{"formula": "Ni3ZnSi2", "sg": "#191", "case": "element: Zn", "xc": "r2SCAN, harmonic", "lowest optical phonon frequency ω_opt(Γ) in r2SCAN (< 0 if imaginary) [cm^-1]": 77, "highest Γ-point phonon frequency without LO-TO splitting (r2SCAN) [cm^-1]": 430, "r2SCAN frequency of the softest cell-doubling mode (imaginary shown as negative) [cm^-1]": 69, "frequency of the most unstable phonon mode from r2SCAN (negative, or 0 if all modes are stable) [cm^-1]": 0, "maximum phonon frequency (r2SCAN) [cm^-1]": 460, "r²SCAN mean phonon frequency [cm^-1]": 231}
{"formula": "Ti4CuGa5", "sg": "P4/m", "xc": "r2SCAN, harmonic", "lowest optical phonon frequency ω_opt(Γ) in r2SCAN (< 0 if imaginary) [cm^-1]": 89, "highest Γ-point phonon frequency without LO-TO splitting (r2SCAN) [cm^-1]": 279, "r2SCAN frequency of the softest cell-doubling mode (imaginary shown as negative) [cm^-1]": 71, "frequency of the most unstable phonon mode from r2SCAN (negative, or 0 if all modes are stable) [cm^-1]": 0, "maximum phonon frequency (r2SCAN) [cm^-1]": 299, "r²SCAN mean phonon frequency [cm^-1]": 183}